Simulation summary

Formula	Theory	TO phonon at Γ [cm⁻¹]	measured
rock salt calcium oxide	HSE06+D3	305	zone-centre TO phonon 295 cm⁻¹